First-principles data

1. Cu2InGaSe4 (I-4): PBE+D3(BJ) unit cell volume (16 atoms) 370.4 Å³
2. Cr2GaC MAX phase (P6_3/mmc): MACE-MPA-0 (machine-learned potential) cell volume V (Z = 2) 89.74 Å³
3. Rb4CuAu3O8 (Cm): HSE volume of the unit cell 691.6 Å³, number of formula units Z 2
4. γ-CuCl: GGA-PBE unit cell volume (8 atoms) 159.5 Å³
5. Hf12Ti8Be2Ga5Sb9 (P-62m): GGA-PBEsol conventional cell volume 653.8 Å³, number of formula units Z 1
6. HfGe3Zr4N2 (Fmmm): r²SCAN+SOC conventional cell volume (Z = 4) 703.4 Å³, volume per atom 17.59 Å³
7. AlS (Fm-3m): r²SCAN-L cell volume (8 atoms) 136.6 Å³
8. In3AlAsP3 (Pmm2): HISS cell volume V 195.9 Å³, number of atoms in the cell 8
9. NaMnAs (P4/nmm): r²SCAN unit cell volume (6 atoms) 123.0 Å³
10. K5AgTe3 (P-62m): PET-MAD-S 1.6 (machine-learned potential) volume of the conventional unit cell 394.1 Å³, number of formula units Z 1
11. Pd3RhNi (Cm): GGA-PBEsol conventional cell volume 136.3 Å³, number of atoms in the cell 10
12. La2ZnCd3 (P-6m2): HSE unit cell volume 157.8 Å³, number of formula units Z 1, volume per atom 26.30 Å³
13. MgNbZnIn (Pmmm): r²SCAN conventional cell volume 71.84 Å³, number of formula units Z 1, volume per atom 17.96 Å³
14. Cs2PdTe2 (Immm): GGA-PBEsol unit-cell volume (10 atoms) 370.6 Å³
15. SrMnO3 (R-3c): MS-B86bl (remark: not the ground state) volume of the conventional unit cell (hexagonal axes) 338.9 Å³, number of atoms in the cell 30
16. Mn6NiAs2 (P-62m): SevenNet-l3i5 (machine-learned potential) cell volume (9 atoms) 122.6 Å³